Task: estimate the HSE06 with spin–orbit coupling result for the Ge–ZnxCd1−xS (x = 0.4375) heterointerface, strained to GaAs (110).
Answer: VBM of the first layer relative to the second layer 2.05 eV, calculated band gap of the first layer 0.711 eV and calculated band gap of the second layer 2.50 eV

Task: estimate the a dielectric-dependent hybrid with spin–orbit coupling result for the PbTiO3–NaTaxSb1−xO3 (x = 0.25) heterointerface, strained to LSAT (001).
Answer: VBM of the first layer relative to the second layer 2.14 eV, calculated band gap of the first layer 2.30 eV and calculated band gap of the second layer 4.61 eV